{"compound": "Heusler MnNi2Sb", "method": "DFT (r2SCAN)", "unit cell volume [Å³]": 219.1, "number of formula units Z": 4}
{"compound": "tetragonal CaB2C4", "space_group": "I4/mmm, No. 139", "method": "DFT (r2SCAN)", "unit cell volume (14 atoms) [Å³]": 104.9}
{"compound": "tetragonal ordered HgS0.5Te0.5", "space_group": "P-4m2, No. 115", "method": "DFT-PBEsol", "cell volume [Å³]": 119.5, "number of atoms in the cell": 4}
{"compound": "rhombohedral zirconium ruthenium nitride (ZrRuN2)", "space_group": "R-3m, No. 166", "method": "PET-OMat-S (machine-learned potential)", "volume of the unit cell (hexagonal axes, Z = 3) [Å³]": 128.3}
{"compound": "tetragonal La2S2Te", "space_group": "I4/mmm, No. 139", "method": "PET-OMAD-S (machine-learned potential)", "cell volume (10 atoms) [Å³]": 294.0, "volume per atom [Å³]": 29.40}
{"compound": "Ti3SiN2", "space_group": "P63/mmc", "method": "DFT (r2SCAN)", "unit cell volume [Å³]": 135.7, "number of formula units Z": 2, "volume per atom [Å³]": 11.31}
{"compound": "trigonal Rh-Cu compound RhCu2", "space_group": "P-3m1, No. 164", "method": "DFT-PBEsol", "unit-cell volume [Å³]": 36.74, "number of formula units Z": 1}
{"compound": "cubic Ti-Rh compound Ti3Rh", "space_group": "Pm-3n, No. 223", "method": "vdW-DF-C09", "cell volume (Z = 2) [Å³]": 122.5}
{"compound": "monoclinic Lu-Co compound LuCo", "space_group": "P21/m, No. 11", "method": "SevenNet-l3i5 (machine-learned potential)", "remark": "doubtful: it relaxed to a cell whose proportions differ from the given one's by over 8%", "volume of the conventional unit cell [Å³]": 73.26, "number of atoms in the cell": 4}
{"compound": "orthorhombic barium mercury sulfide (Ba2HgS5)", "space_group": "Pnma, No. 62", "method": "DFT (r2SCAN)", "volume of the unit cell (Z = 4) [Å³]": 899.2}
{"compound": "Al3BNAs3", "space_group": "Cm", "method": "DFT (r2SCAN)", "cell volume V (16 atoms) [Å³]": 276.1}
{"compound": "monoclinic Sn2PbGeSi8", "space_group": "Cm, No. 8", "method": "DFT-PBEsol", "unit cell volume [Å³]": 569.8, "number of atoms in the cell": 24, "volume per atom [Å³]": 23.74}
{"compound": "tetragonal lithium iron arsenide", "space_group": "P4/nmm, No. 129", "method": "DFT-PBE", "remark": "doubtful", "unit-cell volume (6 atoms) [Å³]": 87.99}
{"compound": "Sr2CaTeO6", "space_group": "P21/c", "method": "DFT-PBEsol", "cell volume (20 atoms) [Å³]": 276.4}
{"compound": "orthorhombic CuO2F", "space_group": "C2221, No. 20", "method": "r2SCAN+D3(BJ)", "volume of the unit cell [Å³]": 163.9, "number of formula units Z": 4}
{"compound": "monoclinic SbNS2F6", "space_group": "C2/m, No. 12", "method": "r2SCAN+rVV10", "unit-cell volume [Å³]": 320.2, "number of formula units Z": 2}
{"compound": "trigonal Hg5ZnSTe5", "space_group": "P3m1, No. 156", "method": "DFT-PBEsol", "cell volume V (12 atoms) [Å³]": 382.3}
{"compound": "tetragonal potassium lanthanum hafnium oxide (KLaHf2O6)", "space_group": "P4/mmm, No. 123", "method": "PW91", "cell volume V [Å³]": 141.4, "number of formula units Z": 1}
{"compound": "orthorhombic Ga3Al2P3As2", "space_group": "Imm2, No. 44", "method": "DFT (r2SCAN)", "unit cell volume [Å³]": 425.9, "number of formula units Z": 2, "volume per atom [Å³]": 21.30}
{"compound": "tetragonal CaYSe2F", "space_group": "P4/nmm, No. 129", "method": "DFT (r2SCAN)", "unit cell volume [Å³]": 227.8, "number of atoms in the cell": 10}
{"compound": "cubic actinium iodide (AcI)", "space_group": "Fm-3m, No. 225", "method": "DFT (r2SCAN)", "unit cell volume (8 atoms) [Å³]": 300.2, "volume per atom [Å³]": 37.52}
{"compound": "cubic U-Co-Sn compound UCo4Sn", "space_group": "F-43m, No. 216", "method": "hybrid DFT (HSE06)", "unit-cell volume [Å³]": 321.7, "number of atoms in the cell": 24, "volume per atom [Å³]": 13.40}
{"compound": "trigonal Cd3HgS2Te2", "space_group": "P3m1, No. 156", "method": "B1WC", "cell volume V [Å³]": 233.4, "number of formula units Z": 1, "volume per atom [Å³]": 29.18}
{"compound": "monoclinic Ba-Pt compound Ba5Pt2", "space_group": "C2/c, No. 15", "method": "DFT (r2SCAN)", "unit-cell volume [Å³]": 1153, "number of atoms in the cell": 28}
{"compound": "orthorhombic silver tin selenide (Ag4SnSe4)", "space_group": "Cmcm, No. 63", "method": "r2SCAN+rVV10", "volume of the conventional unit cell [Å³]": 905.4, "number of atoms in the cell": 36}
{"compound": "monoclinic CaLaMgTaO6", "space_group": "P21, No. 4", "method": "r2SCAN+rVV10", "cell volume V [Å³]": 244.4, "number of formula units Z": 2, "volume per atom [Å³]": 12.22}
{"compound": "tetragonal Ta-In compound Ta2In", "space_group": "I4/mmm, No. 139", "method": "PET-OMat-S (machine-learned potential)", "unit cell volume (6 atoms) [Å³]": 116.1, "volume per atom [Å³]": 19.34}
{"compound": "Au2In3", "space_group": "P-3m1", "method": "DFT (r2SCAN)", "volume of the unit cell (5 atoms) [Å³]": 116.5, "volume per atom [Å³]": 23.31}
{"compound": "orthorhombic tantalum tungsten carbide (Ta4WC5)", "space_group": "Immm, No. 71", "method": "PET-MAD-S 1.6 (machine-learned potential)", "unit cell volume (20 atoms) [Å³]": 218.6}
{"compound": "triclinic BiNiO(AsO4)", "space_group": "P-1, No. 2", "method": "r2SCAN+U", "unit cell volume [Å³]": 209.1, "number of atoms in the cell": 16, "volume per atom [Å³]": 13.07}
{"compound": "monoclinic Ga2SiN3", "space_group": "P21/c, No. 14", "method": "DFT (r2SCAN)", "cell volume V [Å³]": 554.9, "number of atoms in the cell": 48}
{"compound": "tetragonal Ta-Al compound Ta8Al", "space_group": "I4/mmm, No. 139", "method": "r2SCAN+SOC", "cell volume V [Å³]": 320.8, "number of atoms in the cell": 18}